Q: What does optPBE-vdW give for Ir2Co4AlGa5 in I4/mmm?
A: The volume is 12.8 Å³/atom.

Q: What does r²SCAN give for Pt6CuZn5 in Immm?
A: The volume is 14.0 Å³/atom.

Q: What does r²SCAN+U give for Sr2FeSnO6 in Fm-3m?
A: The volume is 12.4 Å³/atom.

Task: estimate the r²SCAN result for Ge3SiTe5 in P21/c.
Answer: volume 31.8 Å³/atom

Q: What does r²SCAN+U give for orthorhombic Li2CoSi2O6 in Fdd2?
A: The volume is 11.2 Å³/atom.

Task: estimate the r²SCAN+rVV10 result for monoclinic ScNbS4 (scandium niobium sulfide) in C2/m.
Answer: volume 21.1 Å³/atom

Q: What does r²SCAN give for trigonal Pd-Ag-Au compound Pd2Ag3Au in P-3m1?
A: The volume is 16.4 Å³/atom.

Task: estimate the r²SCAN result for Y2Mg3Cu9 in C222.
Answer: volume 15.6 Å³/atom

Q: What does r²SCAN give for rhombohedral K2BaCr2O8 (potassium barium chromium oxide) in R-3m?
A: The volume is 15.5 Å³/atom.

Q: What does r²SCAN give for orthorhombic Nb-Mo-Rh compound Nb4MoRh5 in Pmmm?
A: The volume is 15.4 Å³/atom.

Task: estimate the r²SCAN result for orthorhombic Ga2GeO5 in Cmcm.
Answer: volume 10.7 Å³/atom

Q: What does r²SCAN+rVV10 give for CsErS2 in R-3m?
A: The volume is 27.9 Å³/atom.